DFT results

Al5PtLa (#123)
functional: r²SCAN
CIELAB lightness L*: 77
redness (a*): 0.00
b* value: -2
chroma in the CIE L*a*b* colour space: 2

CuTb2KS4 (#63), T = 300 K
functional: r²SCAN
phonon frequency at 50% of cumulative κ_lat (grain size 100 nm): 55 1/cm
phonon frequency at 90% of cumulative κ_lat (grain size 100 nm): 105 1/cm

stillwellite-type barium borophosphate
functional: r²SCAN
splitting of the top two valence bands: 0.36 eV

AlIn3As2Sb2 (#25)
functional: N12
Hill-averaged shear modulus G_H: 26.53 GPa
VRH Young's modulus: 67.61 GPa
ν_VRH: 0.274
estimated Vickers hardness (empirical correlation): 4.006 GPa
polycrystalline P-wave velocity: 3.996 km/s
shear sound speed (polycrystalline): 2.228 km/s

Nb2MnIn (P4/mmm), -0.5% biaxial strain in the (001) plane
functional: revTPSS
electronic DOS in a window of about ±0.2 eV centered on the Fermi energy: 0.729 states/eV per atom
average Fermi velocity: 3.662 10⁵ m/s

ZnBa3N2O (#123)
functional: r²SCAN
lowest zone-center optical phonon frequency (negative if imaginary): 53.46 1/cm

Bi5SbTe9 (#156), neutral native antimony interstitial, 45 atoms per supercell
functional: HSE06+D3(BJ)
computed largest energy gap near the Fermi level: 0.481 eV
computed gap between the highest occupied and lowest unoccupied levels: 0.000 eV

TeSe2O6 (#14), mobile holes (h⁺)
functional: HSE06+SOC
maximum S²σ/τ at 300 K: 12 ×10¹⁰ W/(m K² s)
maximum S²σ/τ at 600 K: 28 ×10¹⁰ W/(m K² s)
maximum S²σ/τ at 900 K: 42 ×10¹⁰ W/(m K² s)

BaAuGe (P-6m2)
functional: r²SCAN
T_vis of a 10 nm film: 40 %
spectral width of the hyperbolic regime: 0.24 eV
mean imaginary dielectric constant ε₂ due to interband transitions at wavelengths of 800 to 2500 nm: 14

SnAu4Pd (#12)
functional: r²SCAN
mean Bader basin volume V_Bader of Pd: 16.4 Å^3
mean Bader basin volume V_Bader of Au: 18.6 Å^3
mean Bader basin volume V_Bader of Sn: 16.5 Å^3

Tl3OI (#194)
functional: r2SCAN+rVV10
energy above the convex hull: 0.0 meV/atom
cohesive energy: 2.98 eV/atom
density ρ: 8.80 g/cm^3
ΔE_f with SOC: -0.623 eV/atom

TiZrSrBaO6 (#216), ε = +4.5% along [001], all other strain components zero
functional: rev-vdW-DF2
average electron effective mass: 0.63 m_e